Measured properties

By experiment, one obtains for ZrNi2Ga (Fm-3m, Heusler) a Sommerfeld coefficient of 17.32 mJ/(mol K²).
By experiment, one obtains for La0.8Rh4P12 (Im-3, filled skutterudite, approximate, high-pressure synthesized) a Sommerfeld coefficient of 25 mJ/(mol K²).
By experiment, one obtains for Ti0.48Nb0.52 (Im-3m, bcc) a Sommerfeld coefficient of 10.7 mJ/(mol K²).
Measurements on Pt yield a Sommerfeld coefficient of 6.4 mJ/(mol K²).
Measurements on NbN0.908 (47.6 at.% N, nitrided powder) yield a Sommerfeld coefficient of 2.63 mJ/(mol K²).
By experiment, one obtains for PdH0.876 a Sommerfeld coefficient of 1.54 mJ/(mol K²).
Measurements on Rb yield a Sommerfeld coefficient of 2.52 mJ/(mol K²).
Measurements on ThN yield a Sommerfeld coefficient of 3.12 mJ/(mol K²).
By experiment, one obtains for Na (polycrystal, thermally cycled; partly transformed to low-temperature phase) a Sommerfeld coefficient of 1.4 mJ/(mol K²).
Measurements on Ta yield a Sommerfeld coefficient of 5.98 mJ/(mol K²).
By experiment, one obtains for CeNi2Sn2 (CaBe2Ge2 type) a Sommerfeld coefficient of 250 mJ/(mol K²).
By experiment, one obtains for Sc (α) a Sommerfeld coefficient of 10.334 mJ/(mol K²).
By experiment, one obtains for UCoGe a Sommerfeld coefficient of 54.9 mJ/(mol K²).
By experiment, one obtains for CeOs2 (Fd-3m, polycrystal, C15 (MgCu2 type), fit 6-14 K, low-temperature upturn disregarded) a Sommerfeld coefficient of 24 mJ/(mol K²).
By experiment, one obtains for YC1.35 (I-43d, sesquicarbide, Pu2C3 type) a Sommerfeld coefficient of 2.8 mJ/(mol K²).
Measurements on HfNbTaTiV (Im-3m, bcc) yield a Sommerfeld coefficient of 41.75 mJ/(mol K²).